At the r2SCAN level, AgGa2 (P4/mmm) shows a field gradient Vzz (Ag) of -1.34 ×10²¹ V/m², a field gradient's asymmetry (Ag) of 0.00, a field gradient Vzz (Ga) of -5.57 ×10²¹ V/m², a field gradient's asymmetry (Ga) of 0.00, a quadrupole coupling size (Ga) of 23.0 MHz and a highest NQR line (Ga) of 11.5 MHz.